First-principles data

When Ba<sub>8</sub>Sn<sub>2</sub>Sb (#12) is calculated with r2SCAN meta-GGA, the shear modulus μ is 9.9 GPa, the tensile modulus is 24.8 GPa, the Poisson's ratio ν is 0.25, the ρ is 4.61 g/cc, the hydrostatic bulk modulus is 16.0 GPa and the universal anisotropic index is 0.56. We ran r2SCAN meta-GGA on Ca<sub>2</sub>LaNi<sub>6</sub>Zn<sub>9</sub> (#191) and found that its shear modulus μ is 40.2 GPa, its tensile modulus is 106 GPa, its Poisson's ratio ν is 0.32, its ρ is 6.88 g/cc, its hydrostatic bulk modulus is 97.4 GPa and its universal anisotropic index is 0.02. When SrP<sub>2</sub>O<sub>6</sub> (#14) is calculated with r2SCAN meta-GGA, the shear modulus μ is 27 GPa and the tensile modulus is 68 GPa. When Cr2Al (I4/mmm) is calculated with r2SCAN meta-GGA, the shear modulus μ is 119 GPa, the tensile modulus is 268 GPa, the Poisson's ratio ν is 0.12, the ρ is 5.42 g/cc, the hydrostatic bulk modulus is 118 GPa and the universal anisotropic index is 0.31. When it is measured, the density is 5.633 g/cm³ (X-ray). We ran r2SCAN meta-GGA on MgCo5Ga4 (P4/mmm) and found that its shear modulus μ is 91.1 GPa, its tensile modulus is 222 GPa, its Poisson's ratio ν is 0.22, its ρ is 8.18 g/cc, its hydrostatic bulk modulus is 130 GPa and its universal anisotropic index is 0.40. When Ce<sub>4</sub>Rh<sub>4</sub>Si<sub>3</sub> (#15) is calculated with r2SCAN meta-GGA, the shear modulus μ is 35.0 GPa, the tensile modulus is 92.7 GPa, the Poisson's ratio ν is 0.32, the ρ is 8.05 g/cc, the hydrostatic bulk modulus is 86.7 GPa and the universal anisotropic index is 0.83. When MnZn<sub>2</sub> (#141) is calculated with r2SCAN meta-GGA, the shear modulus μ is 50 GPa and the tensile modulus is 127 GPa. We ran r2SCAN meta-GGA on CoNi2InC (P4/mmm) and found that its shear modulus μ is 84.5 GPa, its tensile modulus is 222 GPa, its Poisson's ratio ν is 0.32, its ρ is 8.91 g/cc, its hydrostatic bulk modulus is 201 GPa and its universal anisotropic index is 0.25. We ran r2SCAN+rVV10 on Tl<sub>3</sub>AsSe<sub>3</sub> (#160) and found that its shear modulus μ is 7.6 GPa, its tensile modulus is 20.7 GPa, its Poisson's ratio ν is 0.36, its ρ is 7.63 g/cc, its hydrostatic bulk modulus is 24.9 GPa and its universal anisotropic index is 0.17. Experimentally, it has a density of 7.83 g/cm³. When Mg<sub>2</sub>MnBr<sub>6</sub> (#162) is calculated with r2SCAN+U+rVV10, the shear modulus μ is 12.1 GPa, the tensile modulus is 30.7 GPa, the Poisson's ratio ν is 0.26, the ρ is 4.04 g/cc, the hydrostatic bulk modulus is 18.9 GPa and the universal anisotropic index is 2.8. When Sr<sub>3</sub>CuNb<sub>2</sub>O<sub>9</sub> (#12) is calculated with r2SCAN meta-GGA, the shear modulus μ is 68.5 GPa, the tensile modulus is 177 GPa, the Poisson's ratio ν is 0.30, the ρ is 5.62 g/cc, the hydrostatic bulk modulus is 139 GPa and the universal anisotropic index is 0.34. We ran r2SCAN meta-GGA on BaAl<sub>4</sub>As<sub>2</sub>O<sub>12</sub> (#87) and found that its shear modulus μ is 81.8 GPa, its tensile modulus is 213 GPa, its Poisson's ratio ν is 0.30, its ρ is 4.95 g/cc, its hydrostatic bulk modulus is 177 GPa and its universal anisotropic index is 3.6. We ran r2SCAN meta-GGA on Li<sub>3</sub>ScRh<sub>2</sub>O<sub>6</sub> (#12) and found that its shear modulus μ is 60.7 GPa, its tensile modulus is 157 GPa, its Poisson's ratio ν is 0.29, its ρ is 5.35 g/cc, its hydrostatic bulk modulus is 122 GPa and its universal anisotropic index is 0.84. When Ti<sub>5</sub>VC<sub>5</sub> (#12) is calculated with r2SCAN meta-GGA, the shear modulus μ is 163 GPa and the tensile modulus is 397 GPa. When Sr<sub>4</sub>GaRuO<sub>8</sub> (#65) is calculated with r2SCAN meta-GGA, the shear modulus μ is 71.5 GPa, the tensile modulus is 181 GPa, the Poisson's ratio ν is 0.27, the ρ is 5.66 g/cc, the hydrostatic bulk modulus is 129 GPa and the universal anisotropic index is 0.03. When V3WAl2C2 (P3m1) is calculated with r2SCAN meta-GGA, the shear modulus μ is 138 GPa and the tensile modulus is 336 GPa.